When InZnCuPd (space group F-43m, no. 216) is calculated with r2SCAN meta-GGA, the formation energy per atom is -0.28 eV per atom.

We ran r2SCAN meta-GGA on ZrYbSi2O7 (space group C2, no. 5) and found that its formation energy relative to the convex hull is 12 meV per atom, its cohesive energy per atom is 6.67 eV per atom, its calculated density is 5.22 g cm⁻³ and its spin-orbit-corrected formation energy per atom is -3.310 eV per atom.

When NH4SbF6 (space group C2/c, no. 15) is calculated with r²SCAN+rVV10, the Sb quadrupolar coupling magnitude is 32.7 MHz and the maximum antimony nuclear quadrupole resonance (NQR) frequency is 9.10 MHz.

We ran r2SCAN meta-GGA on B2 CoSi and found that its reflectance at a wavelength of 450 nm is 48 %, its reflectance at a wavelength of 550 nm is 46 %, its reflectance at a wavelength of 633 nm is 49 % and its reflectance at a wavelength of 650 nm is 49 %.

When P substituting for Te (3-fold site) in Sn2Te3 (space group R-3m, no. 166) (1/21 substitution) is calculated with HSE06 hybrid DFT (remark: doubtful: it includes the strain energy of another functional's geometry), the substitution energy is 1.02 eV.

When Ga4GeSe7 (space group Pc, no. 7) is calculated with r²SCAN+rVV10, the me* along a is 0.20 m_0, the electron effective mass me* along the b direction is 0.25 m_0 and the out-of-plane (⊥ ab) electron effective mass m* is 0.94 m_0.

We ran r²SCAN+rVV10 on IrCs2Cl6 (space group Fm-3m, no. 225) and found that its electron effective mass for density of states calculations is 3.4 m_0, its effective conduction band density of states (300 K) is 1.6e+20 cm⁻³, its separation between the lowest conduction band and the next one of the same spin is 2.38 eV, its energy distance to the bottom of the conduction band of opposite spin is 1.99 eV, its effective mass of holes is 3.6 m_0 and its hole density-of-states effective mass is 4.2 m_0.

When Au6Ca2Ge (space group P-3m1, no. 164) is calculated with r2SCAN meta-GGA, the volume is 20.5 A^3/atom.

We ran r²SCAN+rVV10 on Te (space group P63mc, no. 186) and found that its formation energy relative to the convex hull is 82 meV per atom, its cohesive energy per atom is 2.42 eV per atom, its calculated density is 6.31 g cm⁻³ and its spin-orbit-corrected formation energy per atom is 0.084 eV per atom. In the lab, Te (P3121) shows a cohesive energy of 2 eV per atom (0 K). In the lab, Te (amorphous) shows a formation enthalpy of 2.7 kcal/mol (298 K, amorphous precipitate). In the lab, Te (rhombic (as listed), metallic) shows a density of 6.25 g/cm³.

When In2ZnSiN4 (space group I-42m, no. 121) is calculated with r2SCAN meta-GGA, the formation energy per atom is -0.47 eV per atom.

When the orthorhombic In4Se3 (010)/cubic Cs2PbCl6 (110) heterojunction is calculated with r²SCAN+rVV10 with HSE06 band edges, the hole barrier from In4Se3 into Cs2PbCl6 is 2.26 eV and the electron barrier from Cs2PbCl6 into In4Se3 is 0.46 eV.

We ran r2SCAN meta-GGA on a random substitutional alloy of Bi1.75Gd0.25Sn2O7 (space group Fd-3m, no. 227) (remark: The cell didn't keep the structure that is given, since the atoms of one kind of site moved 0.34 Å together, so its values are those of a distorted form) and found that its formation energy per atom is -1.78 eV per atom.

We ran r²SCAN with HSE06 band edges on Li substituting for Sr in Sr2BN2F (space group Pnma, no. 62) (4c site (0.18, 0.25, 0.52)) (remark: further charges may be stable) and found that its acceptor ionization energy (0/-) is 0.94 eV and its (0/-) acceptor level below the conduction band is 2.80 eV.

We ran vdW-DF3-opt2 on Mo2SnO8 (space group C2/m, no. 12) and found that its net magnetization is 0.00 Bohr magnetons per atom.

When Hf2NbSiC4 (space group P3m1, no. 156) is calculated with MACE-MPA-0 (machine-learned potential), the min. optical phonon freq. at Γ (imag. as negative) is 50.66 cm-1.

When Cu11Ba4Te8S2 (space group Pm, no. 6) is calculated with r2SCAN meta-GGA, the volume is 23.7 A^3/atom.